r²SCAN+U run on NpBaNaBr6 in P-31c, no. 163 finished: cell volume = 680.4 Å³, number of formula units Z = 2
r²SCAN+D4 run on (AsCl3)(BrCl) in P1 finished: cell volume = 191.6 Å³, number of atoms in the cell = 6
HSE06 run on GaAlFe4La4 in C2, no. 5 (remark: doubtful) finished: cell volume = 473.5 Å³, number of formula units Z = 2, volume per atom = 23.68 Å³
PET-OMAD-S+D3(BJ) (machine-learned potential) run on Cu2O in Pn-3m, no. 224 finished: cell volume = 73.35 Å³, number of formula units Z = 2
PBEsol run on Pt4MoNb in Pmmm, no. 47 finished: cell volume (6 atoms) = 91.10 Å³
PBEsol run on SnMg2SiO6 in R3, no. 146 finished: cell volume (hexagonal axes) = 300.1 Å³, number of atoms in the cell = 30, volume per atom = 10.00 Å³
LDA run on HfTi2S6 in P-31m finished: cell volume (Z = 1) = 166.5 Å³, volume per atom = 18.50 Å³
LDA run on CuAuZr2 in I4/mmm, no. 139 finished: cell volume (8 atoms) = 137.9 Å³
PBEsol run on Zn5Cd2S7 in R3m, no. 160 finished: cell volume (hexagonal axes) = 870.8 Å³, number of atoms in the cell = 42
r²SCAN+rVV10 run on SnIn2CdTe4 in I222, no. 23 finished: cell volume (Z = 2) = 482.6 Å³
vdW-DF-cx run on TiCu2Rb2S4 in P42/mcm, no. 132 finished: cell volume = 402.8 Å³, number of atoms in the cell = 18, volume per atom = 22.38 Å³
PBE run on HfZrO4 in P21 finished: cell volume (12 atoms) = 143.1 Å³, volume per atom = 11.92 Å³
PBE run on D03 AlFe3 finished: cell volume = 189.2 Å³, number of formula units Z = 4
MACE-MPA-0 (machine-learned potential) run on Pt6NiFe in I4/mmm, no. 139 finished: cell volume (Z = 2) = 235.9 Å³
r2SCAN run on CuSrS2O6 in P-1, no. 2 finished: cell volume (Z = 4) = 582.4 Å³
r²SCAN+U+rVV10 run on C4H12Co2N2O8P2 in P-1, no. 2 finished: cell volume = 523.8 Å³, number of formula units Z = 2
PBE+D3(BJ) run on 3R-NbS2 finished: cell volume (hexagonal axes) = 166.2 Å³, number of atoms in the cell = 9
HSE06 run on CaSnAs2O8 in C2/m finished: cell volume = 331.4 Å³, number of formula units Z = 2
PET-OMat-S (machine-learned potential) run on Mg2Cd3Se3S2 in Cm finished: cell volume (20 atoms) = 541.3 Å³, volume per atom = 27.07 Å³
PBEsol run on AlCoMn2Sc2 in C2/m, no. 12 finished: cell volume (12 atoms) = 170.4 Å³
PET-OMAD-S+D3(BJ) (machine-learned potential) run on Sb4Se2STe3 in P1, no. 1 finished: cell volume = 267.8 Å³, number of formula units Z = 1, volume per atom = 26.78 Å³
PBEsol run on SnNaN in P63mc, no. 186 finished: cell volume (Z = 2) = 104.0 Å³, volume per atom = 17.33 Å³
GFN1-xTB (tight binding) run on Ga7P4As2Sb in Cm, no. 8 finished: cell volume (28 atoms) = 663.4 Å³
r²SCAN+rVV10 run on PdK2Te in Cmcm, no. 63 finished: cell volume (16 atoms) = 486.6 Å³
r²SCAN+rVV10 run on AgHgBF10 in R-3, no. 148 finished: cell volume (hexagonal axes, Z = 6) = 972.7 Å³
r2SCAN run on tremolite (Ca2Mg5Si8O24H2) finished: cell volume (82 atoms) = 906.9 Å³, volume per atom = 11.06 Å³
PBEsol run on Li4K4SeSTe2 in I4mm, no. 107 finished: cell volume = 617.2 Å³, number of formula units Z = 2
r²SCAN+D3 run on C2HN3Cl4 in P1 finished: cell volume = 195.7 Å³, number of atoms in the cell = 10
LDA run on hydroxyl topaz (Al2SiO6H2) in Pnma, no. 62 finished: cell volume = 347.2 Å³, number of atoms in the cell = 44
LDA run on Pb3SnHgSe5 in R3m finished: cell volume (hexagonal axes) = 791.1 Å³, number of atoms in the cell = 30
HSE06 run on MgLu2SiO6 in I4/m finished: cell volume = 199.1 Å³, number of atoms in the cell = 20, volume per atom = 9.953 Å³
PET-OMat-S (machine-learned potential) run on BeSiP2 in R3m, no. 160 finished: cell volume (hexagonal axes) = 201.7 Å³, number of formula units Z = 3